Simulation summary

SevenNet-0 (machine-learned potential) run on NiZnAl4 in I41/amd finished: volume of the unit cell (24 atoms) = 400.1 Å³